First-principles data

Task: estimate the r²SCAN result for monoclinic Zn2HgSe3 (space group Cc).
Answer: unit cell volume (24 atoms) 594.0 Å³ and volume per atom 24.75 Å³

Q: What does GGA-PBEsol give for tetragonal Ru6Mn2NbTa3 (space group I4mm)?
A: The unit cell volume is 355.1 Å³ and the number of atoms in the cell is 24.

Q: What does HSE give for tetragonal LiCaAs (space group I4/mmm)?
A: The unit cell volume (Z = 4) is 262.9 Å³.

Q: What does GGA-PBEsol give for tetragonal Al4PN2Sb (space group P-4m2)?
A: The unit cell volume is 128.7 Å³ and the number of atoms in the cell is 8.

Task: estimate the rSCAN result for trigonal zinc silicon nitride (space group P3m1).
Answer: unit cell volume (4 atoms) 41.76 Å³

Task: estimate the RPBE result for monoclinic lithium metazirconate.
Answer: unit cell volume (24 atoms) 258.0 Å³

Task: estimate the r²SCAN result for monoclinic Ag4TeO8S (space group C2/c).
Answer: unit cell volume (Z = 4) 778.4 Å³

Task: estimate the PET-OMAD-S (machine-learned potential) result for monoclinic GaInO3.
Answer: unit cell volume (20 atoms) 247.7 Å³

Q: What does r²SCAN give for orthorhombic V3SrNSe4 (space group Pmma)?
A: The unit cell volume is 730.8 Å³ and the number of formula units Z is 4.

Task: estimate the GGA-PBEsol result for cubic MoCu2O4 (space group Fd-3m).
Answer: unit cell volume (56 atoms) 617.2 Å³

Task: estimate the r²SCAN+rVV10 result for triclinic Zr3HfTh2Se6S6 (space group P-1).
Answer: unit cell volume (36 atoms) 889.2 Å³

Q: What does r²SCAN give for CuZnP2O7 (space group C2)?
A: The unit cell volume (22 atoms) is 237.7 Å³.

Task: estimate the GGA-PBEsol result for trigonal CdSiN2 (space group P3m1).
Answer: unit cell volume (4 atoms) 48.58 Å³

Task: estimate the PET-OMat-S (machine-learned potential) result for hexagonal Ir3LaGeSi (space group P63/mmc).
Answer: unit cell volume (12 atoms) 210.6 Å³

Q: What does LDA give for tetragonal lead monoxide (space group P4/nmm)?
A: The unit cell volume (4 atoms) is 76.08 Å³.

Task: estimate the r²SCAN result for orthorhombic titanium orthosilicate (space group Pnma).
Answer: unit cell volume 544.1 Å³, number of formula units Z 4 and volume per atom 22.67 Å³

Q: What does r²SCAN give for cubic Mo2WNb (space group Fm-3m)?
A: The unit cell volume (Z = 4) is 258.7 Å³.

Task: estimate the PET-OMat-S (machine-learned potential) result for tetragonal AgLiCl2 (space group P4/mmm).
Answer: unit cell volume (Z = 1) 81.56 Å³

Q: What does r²SCAN give for cubic Cu4PtAl (space group F-43m)?
A: The unit cell volume (Z = 4) is 302.3 Å³.

Task: estimate the PET-OMat-S (machine-learned potential) result for Ni4Cu4AlIn5 (space group Amm2).
Answer: unit cell volume (28 atoms) 420.2 Å³

Q: What does PET-OMAD-S (machine-learned potential) give for tetragonal cadmium diarsenide (space group I4122)?
A: The unit cell volume is 297.3 Å³ and the number of atoms in the cell is 12.

Task: estimate the r²SCAN result for trigonal CaSr2O3 (space group P-3m1).
Answer: unit cell volume 96.68 Å³, number of formula units Z 1 and volume per atom 16.11 Å³

Q: What does GGA-PBEsol give for TiHfCN (space group I-4m2)?
A: The unit cell volume is 173.2 Å³ and the number of formula units Z is 4.

Q: What does r²SCAN give for AgScGa (space group P63/mmc)?
A: The unit cell volume is 110.1 Å³ and the number of formula units Z is 2.

Task: estimate the LDA result for tetragonal Ni2YSi2 (space group I4/mmm).
Answer: unit cell volume (10 atoms) 140.8 Å³

Q: What does r²SCAN+rVV10 give for monoclinic AsSeF (space group P21/c)?
A: The unit cell volume is 249.1 Å³ and the number of formula units Z is 4.

Q: What does GGA-PBEsol give for triclinic SnGe2C3Si2 (space group P1)?
A: The unit cell volume is 114.3 Å³ and the number of formula units Z is 1.

Q: What does r²SCAN+SOC give for tetragonal Ir2LaB2C (space group I4/mmm)?
A: The unit cell volume is 157.4 Å³ and the number of formula units Z is 2.

Task: estimate the PET-OMAD-S+D3(BJ) (machine-learned potential) result for rhombohedral silver sulfide iodide (space group R32).
Answer: unit cell volume (hexagonal axes) 329.8 Å³ and number of atoms in the cell 15

Task: estimate the r²SCAN result for BaSr2Ca2F10 (space group I4/mmm).
Answer: unit cell volume 471.6 Å³ and number of atoms in the cell 30

Task: estimate the GGA-PBEsol result for orthorhombic Pd2Nb (space group Immm).
Answer: unit cell volume 91.51 Å³ and number of atoms in the cell 6

Task: estimate the r²SCAN result for triclinic Ga4Li4S4Te3Se (space group P1).
Answer: unit cell volume 381.9 Å³, number of formula units Z 1 and volume per atom 23.87 Å³